Task: estimate the r²SCAN result for BaScAgTe2Se (Cmcm).
Answer: conventional cell volume (Z = 4) 696.3 Å³

Task: estimate the LDA result for delafossite CuInO2 (R-3m).
Answer: conventional cell volume (hexagonal axes, Z = 3) 158.3 Å³

Q: What does HISS give for Co3IrPt8 (C2/m)?
A: The conventional cell volume is 348.9 Å³ and the number of formula units Z is 2.

Task: estimate the PET-OMAD-S (machine-learned potential) result for clinosafflorite (CoAs2).
Answer: conventional cell volume (Z = 4) 181.3 Å³

Q: What does PBEsol give for Mg2Co3O5 (Imm2)?
A: The conventional cell volume is 226.9 Å³, the number of formula units Z is 2 and the volume per atom is 11.35 Å³.

Task: estimate the rev-vdW-DF2 result for Pb5SiO8 (P-1).
Answer: conventional cell volume 221.2 Å³, number of formula units Z 1 and volume per atom 15.80 Å³

Q: What does BLYP give for Sc2InN3 (P-3m1)?
A: The conventional cell volume (Z = 1) is 75.08 Å³.

Task: estimate the PET-OMat-S (machine-learned potential) result for PtSbSe (P3m1).
Answer: conventional cell volume 66.96 Å³ and number of atoms in the cell 3

Q: What does PBE give for Y2MgB6 (R-3m)?
A: The conventional cell volume (hexagonal axes) is 306.5 Å³ and the number of formula units Z is 3.

Task: estimate the PBE+D3(BJ) result for Sn2SSeTe2 (P3m1).
Answer: conventional cell volume (6 atoms) 160.6 Å³

Q: What does r²SCAN give for HfPd9Si2 (P4/mmm)?
A: The conventional cell volume is 176.7 Å³ and the number of formula units Z is 1.

Task: estimate the r²SCAN result for Sc5HfLi4 (P4/mmm).
Answer: conventional cell volume (Z = 1) 217.4 Å³

Q: What does r2SCAN+rVV10 give for Rb2NaRhCl6 (P-3m1)?
A: The conventional cell volume is 267.8 Å³ and the number of formula units Z is 1.

Task: estimate the r²SCAN result for Y2Co7B3 (P6/mmm).
Answer: conventional cell volume 276.5 Å³, number of formula units Z 2 and volume per atom 11.52 Å³

Q: What does LDA give for Sc2SiSe (R-3m)?
A: The conventional cell volume (hexagonal axes, 12 atoms) is 230.3 Å³.

Q: What does r²SCAN give for Fe6AlGe (Cmmm)?
A: The conventional cell volume (64 atoms) is 777.6 Å³.